Simulation summary

Calculations on Zn<sub>2</sub>InHgAl<sub>2</sub> in P4mm, No. 99 with rev-vdW-DF2 (remark: doubtful: it includes the strain energy of another functional's geometry) yield an alloy formation enthalpy from the P4/nmm parent compounds ZnInAl and ZnHgAl of -3.999 meV/atom.